{"formula": "YZn5", "sg": "P63/mmc", "xc": "r2SCAN", "distance to the convex hull [meV atom⁻¹]": 18, "E_coh [eV per atom]": 2.24, "density of states at the Fermi level [per eV per atom]": 0.25, "Sommerfeld constant without mass enhancement [mJ/(mol K²)]": 3.54, "theoretical density [g/cc]": 6.91}
{"formula": "TiMo2C2", "sg": "C2/c", "xc": "r2SCAN", "distance to the convex hull [meV atom⁻¹]": 105, "E_coh [eV per atom]": 6.64, "density of states at the Fermi level [per eV per atom]": 0.42, "Sommerfeld constant without mass enhancement [mJ/(mol K²)]": 4.95, "theoretical density [g/cc]": 7.49}
{"formula": "LaMnAgGe2", "sg": "I-4m2", "xc": "r2SCAN", "distance to the convex hull [meV atom⁻¹]": 26, "E_coh [eV per atom]": 4.11, "density of states at the Fermi level [per eV per atom]": 0.38, "Sommerfeld constant without mass enhancement [mJ/(mol K²)]": 4.50, "theoretical density [g/cc]": 7.27}
{"formula": "Ag2InGa2", "sg": "C2/m", "xc": "r2SCAN", "distance to the convex hull [meV atom⁻¹]": 92, "E_coh [eV per atom]": 2.71, "density of states at the Fermi level [per eV per atom]": 0.31, "Sommerfeld constant without mass enhancement [mJ/(mol K²)]": 3.70, "theoretical density [g/cc]": 7.65}
{"formula": "HfZr2Ni4P4", "sg": "Pm", "xc": "r2SCAN", "distance to the convex hull [meV atom⁻¹]": 97, "E_coh [eV per atom]": 5.58, "density of states at the Fermi level [per eV per atom]": 0.22, "Sommerfeld constant without mass enhancement [mJ/(mol K²)]": 5.6, "theoretical density [g/cc]": 7.43, "formation energy with SOC [eV per atom]": -1.046}
{"formula": "La2Ni4CuAs3", "sg": "P-4m2", "xc": "r2SCAN", "distance to the convex hull [meV atom⁻¹]": 29, "E_coh [eV per atom]": 4.70, "density of states at the Fermi level [per eV per atom]": 0.48, "Sommerfeld constant without mass enhancement [mJ/(mol K²)]": 11.3, "theoretical density [g/cc]": 8.01}
{"formula": "ordered PtSb0.5As0.5", "sg": "P3m1", "xc": "r2SCAN", "distance to the convex hull [meV atom⁻¹]": 95, "E_coh [eV per atom]": 4.56, "density of states at the Fermi level [per eV per atom]": 0.37, "Sommerfeld constant without mass enhancement [mJ/(mol K²)]": 1.76, "theoretical density [g/cc]": 11.36, "formation energy with SOC [eV per atom]": -0.344}
{"formula": "Ac3Cu2CmO8", "sg": "P4mm", "xc": "r²SCAN+U", "distance to the convex hull [meV atom⁻¹]": 36, "density of states at the Fermi level [per eV per atom]": 0.20, "Sommerfeld constant without mass enhancement [×10⁻⁴ k_B/K per atom]": 0.57, "theoretical density [g/cc]": 9.28, "net magnetisation [μB per formula unit]": 0.00, "formation energy with SOC [eV per atom]": -2.837}
{"formula": "Sc6OsTe2", "sg": "P-62m", "xc": "r2SCAN", "distance to the convex hull [meV atom⁻¹]": 0.0, "E_coh [eV per atom]": 4.88, "density of states at the Fermi level [per eV per atom]": 0.85, "Sommerfeld constant without mass enhancement [mJ/(mol K²)]": 18.09, "theoretical density [g/cc]": 5.94, "formation energy with SOC [eV per atom]": -0.777}
{"formula": "CrRhPt14", "sg": "P4/mmm", "xc": "r2SCAN", "distance to the convex hull [meV atom⁻¹]": 6, "E_coh [eV per atom]": 5.62, "density of states at the Fermi level [per eV per atom]": 1.39, "Sommerfeld constant without mass enhancement [mJ/(mol K²)]": 52.3, "theoretical density [g/cc]": 19.85, "formation energy with SOC [eV per atom]": -0.090}
{"formula": "Sr2Mg6Al3", "sg": "P-62m", "xc": "r2SCAN", "distance to the convex hull [meV atom⁻¹]": 101, "E_coh [eV per atom]": 2.28, "density of states at the Fermi level [per eV per atom]": 0.57, "Sommerfeld constant without mass enhancement [mJ/(mol K²)]": 14.9, "theoretical density [g/cc]": 2.24}
{"formula": "YZr", "sg": "Pmmn", "xc": "r2SCAN", "distance to the convex hull [meV atom⁻¹]": 88, "E_coh [eV per atom]": 4.82, "density of states at the Fermi level [per eV per atom]": 1.11, "Sommerfeld constant without mass enhancement [mJ/(mol K²)]": 5.22, "theoretical density [g/cc]": 5.39}
{"formula": "SrLa2Sn9", "sg": "P4/mmm", "xc": "r2SCAN", "distance to the convex hull [meV atom⁻¹]": 26, "E_coh [eV per atom]": 3.75, "density of states at the Fermi level [per eV per atom]": 0.55, "Sommerfeld constant without mass enhancement [mJ/(mol K²)]": 15.6, "theoretical density [g/cc]": 7.12, "formation energy with SOC [eV per atom]": -0.499}
{"formula": "ZrMn4B2", "sg": "Cmmm", "xc": "r2SCAN", "distance to the convex hull [meV atom⁻¹]": 103, "E_coh [eV per atom]": 4.78, "density of states at the Fermi level [per eV per atom]": 0.39, "Sommerfeld constant without mass enhancement [mJ/(mol K²)]": 6.44, "theoretical density [g/cc]": 6.78}
{"formula": "Ra2BiIrO6", "sg": "Fm-3m", "xc": "r2SCAN", "distance to the convex hull [meV atom⁻¹]": 16, "E_coh [eV per atom]": 4.79, "density of states at the Fermi level [per eV per atom]": 0.35, "Sommerfeld constant without mass enhancement [mJ/(mol K²)]": 8.2, "theoretical density [g/cc]": 10, "formation energy with SOC [eV per atom]": -1.812}
{"formula": "LaYZn2In2", "sg": "P-3m1", "xc": "r2SCAN", "distance to the convex hull [meV atom⁻¹]": 27, "E_coh [eV per atom]": 3.20, "density of states at the Fermi level [per eV per atom]": 0.56, "Sommerfeld constant without mass enhancement [mJ/(mol K²)]": 7.86, "theoretical density [g/cc]": 6.70}
{"formula": "TiAg3Au6", "sg": "P21/m", "xc": "r2SCAN", "distance to the convex hull [meV atom⁻¹]": 38, "E_coh [eV per atom]": 3.54, "density of states at the Fermi level [per eV per atom]": 0.34, "Sommerfeld constant without mass enhancement [mJ/(mol K²)]": 8.0, "theoretical density [g/cc]": 14.88, "formation energy with SOC [eV per atom]": -0.168}
{"formula": "Ag2CdBr5", "sg": "Cmcm", "xc": "r²SCAN+rVV10", "distance to the convex hull [meV atom⁻¹]": 68, "E_coh [eV per atom]": 2.44, "density of states at the Fermi level [per eV per atom]": 0.32, "Sommerfeld constant without mass enhancement [mJ/(mol K²)]": 5.92, "theoretical density [g/cc]": 5.09}
{"formula": "Sc5CoCu2", "sg": "Pbam", "xc": "r2SCAN", "distance to the convex hull [meV atom⁻¹]": 53, "E_coh [eV per atom]": 4.26, "density of states at the Fermi level [per eV per atom]": 0.79, "Sommerfeld constant without mass enhancement [mJ/(mol K²)]": 14.88, "theoretical density [g/cc]": 4.63}
{"formula": "A-site-ordered perovskite GdCu3Mn4O12", "xc": "r²SCAN+U", "distance to the convex hull [meV atom⁻¹]": 0.0, "density of states at the Fermi level [per eV per atom]": 0.14, "Sommerfeld constant without mass enhancement [mJ/(mol K²)]": 6.8, "theoretical density [g/cc]": 6.56}
{"formula": "TaWSi4", "sg": "C2/m", "xc": "r2SCAN", "distance to the convex hull [meV atom⁻¹]": 38, "E_coh [eV per atom]": 6.11, "density of states at the Fermi level [per eV per atom]": 0.23, "Sommerfeld constant without mass enhancement [mJ/(mol K²)]": 3.18, "theoretical density [g/cc]": 9.47, "formation energy with SOC [eV per atom]": -0.336}
{"formula": "V2Co3Pt", "sg": "Cmmm", "xc": "r2SCAN", "distance to the convex hull [meV atom⁻¹]": 126, "E_coh [eV per atom]": 5.02, "density of states at the Fermi level [per eV per atom]": 0.68, "Sommerfeld constant without mass enhancement [mJ/(mol K²)]": 9.54, "theoretical density [g/cc]": 10.75, "formation energy with SOC [eV per atom]": -0.154}
{"formula": "Sc6Ge2TeS3", "sg": "C2/m", "xc": "r2SCAN", "distance to the convex hull [meV atom⁻¹]": 52, "E_coh [eV per atom]": 5.17, "density of states at the Fermi level [per eV per atom]": 0.30, "Sommerfeld constant without mass enhancement [mJ/(mol K²)]": 8.4, "theoretical density [g/cc]": 4.38, "formation energy with SOC [eV per atom]": -1.585}
{"formula": "Ca4Ag2Au5", "sg": "P2/m", "xc": "r2SCAN", "distance to the convex hull [meV atom⁻¹]": 68, "E_coh [eV per atom]": 3.45, "density of states at the Fermi level [per eV per atom]": 0.32, "Sommerfeld constant without mass enhancement [mJ/(mol K²)]": 8.4, "theoretical density [g/cc]": 8.82, "formation energy with SOC [eV per atom]": -0.614}